Simulation summary

Crystal & Space group & Theory & Average distance between Si and its 3 nearest neighbours [Å] \\
\hline
GeSi$_3$C$_3$Sn & #8 & DFT-r2SCAN & 1.956 \\